Simulation summary

Fe4O5 [Cmcm] by r2SCAN+U => ρ_calc 5.55 g/cc
LiSbS2 [Pnma, orthorhombic] by r2SCAN => ρ_calc 3.57 g/cc, energy relative to the most stable decomposition products -14 meV atom⁻¹, cohesive energy 3.30 eV/atom
AgAlSi2As4 [I-4, tetragonal] by r2SCAN+rVV10 => ρ_calc 4.62 g/cc, energy relative to the most stable decomposition products 54 meV atom⁻¹, cohesive energy 3.76 eV/atom
KLiTiF6 [P4/nmm, tetragonal], without spin polarization by r2SCAN+U => ρ_calc 2.77 g/cc